Calculations on RhNbO4 (P2/c) with r²SCAN yield an elastic constant (C44) of 92.1 GPa, an elastic constant (C55) of 90.7 GPa, an elastic constant (C66) of 91.1 GPa, an elastic constant (C15) of -17.0 GPa, an elastic constant (C25) of -1.7 GPa and an elastic constant (C35) of -64.7 GPa.

With r²SCAN+rVV10, we obtain for yttrium zirconium antimonide (Y5ZrSb6) (C2/m) an elastic constant (C11) of 126 GPa, an elastic constant (C12) of 35.6 GPa, an elastic constant (C13) of 51.6 GPa, an elastic constant (C22) of 127 GPa, an elastic constant (C23) of 51.8 GPa and an elastic constant (C33) of 111 GPa.

Calculations on MgMo2O2(PO4)2 (P1) with r²SCAN+U yield an elastic constant (C45) of 18.6 GPa, an elastic constant (C46) of 6.3 GPa and an elastic constant (C56) of 18.9 GPa.

With r²SCAN+rVV10, we obtain for Ba7SrPd3 (Cm) an elastic constant (C11) of 24.2 GPa, an elastic constant (C12) of 6.3 GPa, an elastic constant (C13) of 5.7 GPa, an elastic constant (C22) of 25.8 GPa, an elastic constant (C23) of 8.3 GPa and an elastic constant (C33) of 26.3 GPa.

Calculations on BaSrCu2As4 (Amm2) with r²SCAN yield an elastic constant (C44) of 44.5 GPa, an elastic constant (C55) of 28.1 GPa and an elastic constant (C66) of 19.7 GPa.

Calculations on Sr11In7 intermetallic (Fm-3m) with r²SCAN yield an elastic constant (C11) of 45.8 GPa, an elastic constant (C12) of 15.6 GPa and an elastic constant (C44) of 17.8 GPa.

With r²SCAN, we obtain for RhPt3Zn intermetallic (Cmcm) an elastic constant (C44) of 86.7 GPa, an elastic constant (C55) of 121 GPa and an elastic constant (C66) of 110 GPa.

With r²SCAN+U, we obtain for scandium tungsten oxide (ScW4O12) (C2/m) an elastic constant (C46) of -12.6 GPa.